- AcTl3 (space group Pm-3m): r2SCAN meta-GGA reflectance (450 nm) 72 %, reflectance (550 nm) 73 %, reflectance (633 nm) 74 %, reflectance (650 nm) 75 %
- La5NS4 (space group R-3m): r2SCAN meta-GGA reflectance (450 nm) 17 %, reflectance (550 nm) 11 %, reflectance (633 nm) 43 %, reflectance (650 nm) 52 %